DFT results

DFT (r2SCAN) run on Sc6MgCu5 (Cmmm) finished: mean Sc Bader volume = 12.4 Å^3, mean Mg Bader volume = 8.8 Å^3, mean Cu Bader volume = 26.1 Å^3
r2SCAN + SOC run on IrGa₂ intermetallic (Cmcm) (remark: The undoped crystal's own electrons and holes change the coefficient by 10 μV/K or more up to 10²¹ per cm³ at 300 K, up to 10²¹ at 600 K and up to 10²¹ at 900 K, and the second set's often at heavier doping and lower temperature too. Those values hang on the overlap, and on giving electrons and holes the same relaxation time. HSE06 gives these bands no gap) finished: intrinsic c-axis conductivity per unit relaxation time (σc/τ) at T = 300 K = 130 ×10¹⁸ per Ω m s, intrinsic c-axis conductivity per unit relaxation time (σc/τ) at T = 600 K = 130 ×10¹⁸ per Ω m s, intrinsic c-axis conductivity per unit relaxation time (σc/τ) at T = 900 K = 130 ×10¹⁸ per Ω m s
DFT (r2SCAN) run on BaRh₂In₂ intermetallic (Fddd) finished: Im ε_inter at ħω = 0.5 eV = 54, Im ε_inter at ħω = 0.75 eV = 41, Im ε_inter at ħω = 1 eV = 34, Im ε_inter at ħω = 1.25 eV = 30, Im ε_inter at ħω = 1.5 eV = 26, Im ε_inter at ħω = 2 eV = 15
r2SCAN+rVV10 with HSE06 band edges run on barium tin telluride Ba₅SnTe₆ (C2/m), Te interstitial (Teᵢ) (remark: further charges may be stable) finished: (0/2-) defect level above the top of the valence band = 1.85 eV, (0/2-) defect level below the bottom of the conduction band = 0.45 eV
r2SCAN + SOC run on cesium magnesium manganese oxide CsMg₄Mn₆O₁₅ (Im-3m) finished: local orbital moment on Mn for spin quantisation along the a axis = -0.013 Bohr magnetons
a dielectric-dependent hybrid + SOC run on β-(Al0.125Ga0.875)2O3/β-Al1.25In0.5Ga0.25O3, pseudomorphic on β-(Al0.125Ga0.875)2O3(010) finished: CBM of β-Al1.25In0.5Ga0.25O3 relative to β-(Al0.125Ga0.875)2O3 = 0.150 eV, computed Eg(β-(Al0.125Ga0.875)2O3) = 5.310 eV, computed Eg(β-Al₁.₂₅In₀.₅Ga₀.₂₅O₃) = 5.615 eV
r2SCAN+rVV10 run on FrRbH₂Cl₄ (I422) finished: E above hull = 12 meV/atom, density = 3.31 g/cm³, spin-orbit-corrected formation energy per atom = -1.483 eV per atom
hybrid DFT (HSE06) run on amorphous AlN, Fe on Al's site, mean over sites (remark: this method failed its lab check in oxides; a learned potential made the glass; often metastable) finished: (1-/2-) defect level above the top of the valence band = 3.69 eV, (1-/2-) defect level below the bottom of the conduction band = -0.17 eV